{"formula": "C13H8Br3CuN2O", "sg": "Pc", "xc": "r²SCAN+rVV10", "⟨V_Bader⟩(N) [Å3]": 14.9, "⟨V_Bader⟩(H) [Å3]": 5.6, "⟨V_Bader⟩(Cu) [Å3]": 17.6, "⟨V_Bader⟩(C) [Å3]": 9.6, "⟨V_Bader⟩(O) [Å3]": 13.7, "⟨V_Bader⟩(Br) [Å3]": 35.1}
{"formula": "CaRuPd2Ga4", "sg": "R-3m", "xc": "DFT (r2SCAN)", "⟨V_Bader⟩(Ca) [Å3]": 15.0, "⟨V_Bader⟩(Ru) [Å3]": 16.6, "⟨V_Bader⟩(Pd) [Å3]": 20.5, "⟨V_Bader⟩(Ga) [Å3]": 16.5}
{"formula": "CuRh₃La₂", "sg": "R3̄m", "xc": "DFT (r2SCAN)", "⟨V_Bader⟩(La) [Å3]": 19.7, "⟨V_Bader⟩(Rh) [Å3]": 19.0, "⟨V_Bader⟩(Cu) [Å3]": 13.7}
{"formula": "SnAu₂BaGe", "sg": "P4/nmm", "xc": "DFT (r2SCAN)", "⟨V_Bader⟩(Ba) [Å3]": 26.2, "⟨V_Bader⟩(Au) [Å3]": 26.5, "⟨V_Bader⟩(Sn) [Å3]": 23.8, "⟨V_Bader⟩(Ge) [Å3]": 19.9}
{"formula": "BiPd₃Sr₂", "sg": "R3̄m", "xc": "DFT (r2SCAN)", "⟨V_Bader⟩(Sr) [Å3]": 19.0, "⟨V_Bader⟩(Pd) [Å3]": 23.8, "⟨V_Bader⟩(Bi) [Å3]": 27.9}
{"formula": "MgSc₄C₂Te", "sg": "P6̄m2", "xc": "DFT (r2SCAN)", "⟨V_Bader⟩(Sc) [Å3]": 11.9, "⟨V_Bader⟩(Mg) [Å3]": 35.0, "⟨V_Bader⟩(C) [Å3]": 19.4, "⟨V_Bader⟩(Te) [Å3]": 30.4}
{"formula": "C₁₃H₁₁ClCuN₃", "sg": "Cmc2₁", "xc": "r²SCAN+rVV10", "⟨V_Bader⟩(Cu) [Å3]": 18.1, "⟨V_Bader⟩(C) [Å3]": 10.1, "⟨V_Bader⟩(N) [Å3]": 15.6, "⟨V_Bader⟩(H) [Å3]": 5.1, "⟨V_Bader⟩(Cl) [Å3]": 29.7}
{"formula": "potassium silver nitrate", "sg": "P2₁/c", "xc": "DFT (r2SCAN)", "⟨V_Bader⟩(K) [Å3]": 19.6, "⟨V_Bader⟩(Ag) [Å3]": 18.9, "⟨V_Bader⟩(N) [Å3]": 5.4, "⟨V_Bader⟩(O) [Å3]": 14.3}
{"formula": "BaVSeS2", "sg": "Amm2", "xc": "DFT (r2SCAN)", "⟨V_Bader⟩(Ba) [Å3]": 26.6, "⟨V_Bader⟩(V) [Å3]": 9.2, "⟨V_Bader⟩(Se) [Å3]": 28.8, "⟨V_Bader⟩(S) [Å3]": 26.4}
{"formula": "PaSc₂Rb₂Te₆", "sg": "C2/m", "xc": "r²SCAN+rVV10", "⟨V_Bader⟩(Rb) [Å3]": 30.4, "⟨V_Bader⟩(Sc) [Å3]": 12.0, "⟨V_Bader⟩(Pa) [Å3]": 23.1, "⟨V_Bader⟩(Te) [Å3]": 48.1}
{"formula": "ZnRhLa", "sg": "Pnma", "xc": "DFT (r2SCAN)", "⟨V_Bader⟩(La) [Å3]": 21.5, "⟨V_Bader⟩(Rh) [Å3]": 23.5, "⟨V_Bader⟩(Zn) [Å3]": 16.6}
{"formula": "NbK₅O₅", "sg": "C2/c", "xc": "DFT (r2SCAN)", "⟨V_Bader⟩(K) [Å3]": 19.8, "⟨V_Bader⟩(Nb) [Å3]": 10.8, "⟨V_Bader⟩(O) [Å3]": 18.2}
{"formula": "Ag₅CeRa₂S₆", "sg": "C2/m", "xc": "DFT (r2SCAN)", "⟨V_Bader⟩(Ag) [Å3]": 20.2, "⟨V_Bader⟩(Ra) [Å3]": 30.0, "⟨V_Bader⟩(Ce) [Å3]": 20.3, "⟨V_Bader⟩(S) [Å3]": 27.0}
{"formula": "Bi₂AgCeLi₂", "sg": "P3̄m1", "xc": "DFT (r2SCAN)", "⟨V_Bader⟩(Li) [Å3]": 3.8, "⟨V_Bader⟩(Ce) [Å3]": 24.2, "⟨V_Bader⟩(Ag) [Å3]": 24.9, "⟨V_Bader⟩(Bi) [Å3]": 43.8}
{"formula": "Au₃La₂", "sg": "I4/mmm", "xc": "DFT (r2SCAN)", "⟨V_Bader⟩(La) [Å3]": 21.6, "⟨V_Bader⟩(Au) [Å3]": 27.6}
{"formula": "VCrSe₄", "sg": "P2/m", "xc": "r²SCAN+rVV10", "⟨V_Bader⟩(Cr) [Å3]": 10.1, "⟨V_Bader⟩(V) [Å3]": 9.7, "⟨V_Bader⟩(Se) [Å3]": 25.8}
{"formula": "MnRu5Si4", "sg": "P4/mmm", "xc": "DFT (r2SCAN)", "⟨V_Bader⟩(Mn) [Å3]": 10.4, "⟨V_Bader⟩(Ru) [Å3]": 15.5, "⟨V_Bader⟩(Si) [Å3]": 9.5}
{"formula": "TlBiW2O8", "sg": "C2/c", "xc": "DFT (r2SCAN)", "⟨V_Bader⟩(Tl) [Å3]": 26.2, "⟨V_Bader⟩(Bi) [Å3]": 16.6, "⟨V_Bader⟩(W) [Å3]": 9.2, "⟨V_Bader⟩(O) [Å3]": 13.3}
{"formula": "Mn₄Co₂MgO₁₂", "sg": "C2", "xc": "r²SCAN+U+rVV10", "⟨V_Bader⟩(Mg) [Å3]": 5.2, "⟨V_Bader⟩(Co) [Å3]": 7.2, "⟨V_Bader⟩(Mn) [Å3]": 6.6, "⟨V_Bader⟩(O) [Å3]": 12.4}
{"formula": "BaNa₄Sb₂", "sg": "R3̄m", "xc": "r²SCAN+rVV10", "⟨V_Bader⟩(Na) [Å3]": 11.7, "⟨V_Bader⟩(Ba) [Å3]": 32.0, "⟨V_Bader⟩(Sb) [Å3]": 69.4}
{"formula": "Rb2TcCl6", "sg": "Fm-3m", "xc": "r²SCAN+rVV10", "⟨V_Bader⟩(Rb) [Å3]": 26.5, "⟨V_Bader⟩(Tc) [Å3]": 12.2, "⟨V_Bader⟩(Cl) [Å3]": 29.1}
{"formula": "ZnSr₃Ba₆", "sg": "P2₁/m", "xc": "DFT (r2SCAN)", "⟨V_Bader⟩(Ba) [Å3]": 55.5, "⟨V_Bader⟩(Sr) [Å3]": 62.0, "⟨V_Bader⟩(Zn) [Å3]": 53.7}
{"formula": "Ba2Zn3Bi4", "sg": "Cmce", "xc": "r²SCAN+rVV10", "⟨V_Bader⟩(Ba) [Å3]": 27.4, "⟨V_Bader⟩(Zn) [Å3]": 19.4, "⟨V_Bader⟩(Bi) [Å3]": 36.4}
{"formula": "CdMgTe₂", "sg": "Amm2", "xc": "r²SCAN+rVV10", "⟨V_Bader⟩(Mg) [Å3]": 7.3, "⟨V_Bader⟩(Cd) [Å3]": 24.2, "⟨V_Bader⟩(Te) [Å3]": 52.1}
{"formula": "Ba2SrMg3", "sg": "P4/mmm", "xc": "DFT (r2SCAN)", "⟨V_Bader⟩(Ba) [Å3]": 36.5, "⟨V_Bader⟩(Sr) [Å3]": 26.1, "⟨V_Bader⟩(Mg) [Å3]": 47.4}
{"formula": "BaLa2Cr2TiO9", "sg": "Cmmm", "xc": "r²SCAN+U", "⟨V_Bader⟩(Ba) [Å3]": 20.1, "⟨V_Bader⟩(La) [Å3]": 17.6, "⟨V_Bader⟩(Cr) [Å3]": 7.2, "⟨V_Bader⟩(Ti) [Å3]": 6.6, "⟨V_Bader⟩(O) [Å3]": 11.6}
{"formula": "Ba₂GeBi₅", "sg": "I4mm", "xc": "r²SCAN+rVV10", "⟨V_Bader⟩(Ba) [Å3]": 29.1, "⟨V_Bader⟩(Ge) [Å3]": 30.4, "⟨V_Bader⟩(Bi) [Å3]": 38.5}
{"formula": "Ag2SnSe2S", "sg": "Cmc21", "xc": "r²SCAN+rVV10", "⟨V_Bader⟩(Ag) [Å3]": 23.0, "⟨V_Bader⟩(Sn) [Å3]": 20.5, "⟨V_Bader⟩(Se) [Å3]": 31.1, "⟨V_Bader⟩(S) [Å3]": 27.4}
{"formula": "AgYCaSe₃", "sg": "P2₁/m", "xc": "r²SCAN+rVV10", "⟨V_Bader⟩(Ag) [Å3]": 19.1, "⟨V_Bader⟩(Ca) [Å3]": 14.4, "⟨V_Bader⟩(Y) [Å3]": 14.9, "⟨V_Bader⟩(Se) [Å3]": 32.9}
{"formula": "C19H14Au2Cl2NP", "sg": "P-1", "xc": "r²SCAN+rVV10", "⟨V_Bader⟩(N) [Å3]": 15.8, "⟨V_Bader⟩(H) [Å3]": 6.3, "⟨V_Bader⟩(Au) [Å3]": 29.9, "⟨V_Bader⟩(C) [Å3]": 11.4, "⟨V_Bader⟩(P) [Å3]": 9.1, "⟨V_Bader⟩(Cl) [Å3]": 32.7}
{"formula": "TiBe₂CsF₈", "sg": "P1̄", "xc": "r²SCAN+U", "⟨V_Bader⟩(Cs) [Å3]": 37.3, "⟨V_Bader⟩(Be) [Å3]": 1.3, "⟨V_Bader⟩(Ti) [Å3]": 8.0, "⟨V_Bader⟩(F) [Å3]": 16.1}
{"formula": "PaRb₃S₄", "sg": "Cmmm", "xc": "r²SCAN+rVV10", "⟨V_Bader⟩(Rb) [Å3]": 28.9, "⟨V_Bader⟩(Pa) [Å3]": 19.6, "⟨V_Bader⟩(S) [Å3]": 35.4}